First-principles data

According to PET-OMat-S (machine-learned potential), Hf3SbN in Pm-3m has a lowest q = 0 optical phonon frequency ν_opt (minus sign if imaginary) of 89.09 cm^-1.
At the GGA-PBEsol level, silicon carbide in Imm2 ((001) biaxial strain, ε = +1.5%) shows a lowest q = 0 optical phonon frequency ν_opt (minus sign if imaginary) of 306.1 cm^-1.
At the r2SCAN+D3(BJ)-ATM level, Cs2NbOF5 in I4mm shows a lowest q = 0 optical phonon frequency ν_opt (minus sign if imaginary) of 40.01 cm^-1, a one-third of the trace of the high-frequency dielectric tensor of 2.206, a direction-averaged n(0) of 1.485 and an extraordinary minus ordinary refractive index of 0.038.
According to MACE-MPA-0 (machine-learned potential), CrIr3 in Pm-3m has a lowest q = 0 optical phonon frequency ν_opt (minus sign if imaginary) of 115.7 cm^-1.
According to HSE, Al4NP2Bi in P-4m2 has a lowest q = 0 optical phonon frequency ν_opt (minus sign if imaginary) of 50.37 cm^-1.
According to PET-OMAD-S (machine-learned potential), ordered ZrSiTe0.5Se0.5 in P4mm (ε_biax = +2% in the (110) plane, all other strains zero) has a lowest q = 0 optical phonon frequency ν_opt (minus sign if imaginary) of 84.80 cm^-1.
At the r²SCAN level, K2CaSn2S4 in C2/m (ε_biax = +3.6% in the (100) plane, all other strains zero) shows a lowest q = 0 optical phonon frequency ν_opt (minus sign if imaginary) of 45.77 cm^-1.
According to r²SCAN, LiScSTe in P3m1 has a lowest q = 0 optical phonon frequency ν_opt (minus sign if imaginary) of 113.2 cm^-1.
At the GGA-PBEsol level, Ba2SrCu3O6 in C2/m (ε_biax = +2.4% in the (100) plane, all other strains zero) shows a lowest q = 0 optical phonon frequency ν_opt (minus sign if imaginary) of 99.84 cm^-1.
According to HSE, WAlS4 in Cmmm (+3.6% shear strain between [100] and [001]) has a lowest q = 0 optical phonon frequency ν_opt (minus sign if imaginary) of -221.9 cm^-1.
At the GGA-PBEsol level, NiAgPb4 in P4/mmm shows a lowest q = 0 optical phonon frequency ν_opt (minus sign if imaginary) of 26.89 cm^-1.
According to r²SCAN, gallium(III) telluride in P21/m has a lowest q = 0 optical phonon frequency ν_opt (minus sign if imaginary) of -34.67 cm^-1.